{"compound": "CaMgGeO4", "space_group": "Pnma", "method": "GW (G₀W₀@r2SCAN)", "computed bandgap [eV]": 6.78}
{"compound": "Sr3Ga3Ge2SbO14", "space_group": "P321", "method": "DFT (r2SCAN)", "Pugh ratio (K/G)": 2.29, "longitudinal sound velocity [km/s]": 5.74, "S-wave velocity V_S [km/s]": 3.02, "Debye sound velocity v_D [km/s]": 3.38, "Debye characteristic temperature [K]": 421, "minimum lattice thermal conductivity [W/m·K]": 1.2}
{"compound": "SiAsSe3", "space_group": "R-3", "system": "negative charge carriers (e⁻)", "method": "HSE06+SOC", "thermopower S with 1e+18 carriers/cm³ at room temperature [uV/K]": -564, "thermopower S with 1e+19 carriers/cm³ at room temperature [uV/K]": -367, "thermopower S with 1e+20 carriers/cm³ at room temperature [uV/K]": -183, "thermopower S with 1e+21 carriers/cm³ at room temperature [uV/K]": -59}
{"compound": "CsCuHfTe3", "space_group": "P2_1/m", "system": "temperature: 600, bands: hse06, doping: 19", "method": "Boltzmann transport at a constant relaxation time (r2SCAN's bands fitted to HSE06's, with spin-orbit coupling)", "thermopower at n = 10¹⁹ cm⁻³ and T = 600 K within the constant scattering time approximation [uV/K]": -381, "transport effective mass at an electron density of 10¹⁹ cm⁻³ and 600 K [m_e]": 0.61, "Fermi surface complexity factor at an electron concentration of 10¹⁹ cm⁻³ and 600 K": 2.3, "n-type PF_max (600 K, τ = 10 fs) [μW/(cm K²)]": 17.4, "maximum n-type power factor along the best axis at 600 K (τ = 10 fs) [μW/(cm K²)]": 51.1, "n-type PF_best/PF_worst at 600 K and the optimal doping for the best axis": 250.7}